Calculated properties

CoTi4Te8 in C2/m, monoclinic
functional: r²SCAN+rVV10
Co atomic magnetic moment μ(Co): 1.74 μB

indium(III) phosphide, Mg incorporated on the In sublattice complexed with Mg incorporated on the In sublattice (MgIn–MgIn)
functional: HSE06
binding energy Eb for EF at midgap (energy cost of separating the pair): -0.30 eV
binding energy Eb for EF at the CBM (energy cost of separating the pair): -0.30 eV

IrPTe in P213, cubic, (001) face, slab thickness = 12.0 Å
functional: PBEsol
calculated energy gap: 0.30 eV

LiGeSi2As3 in Pnma, orthorhombic
functional: r²SCAN+rVV10
bulk modulus: 34 GPa